Computed values

According to r2SCAN+D3(BJ), C6Br4O6Ru2 (space group C2/m) (+2.4% shear strain between [100] and [010]) (remark: doubtful) has a hole conductivity effective mass (directional harmonic mean) of 5.363 m0.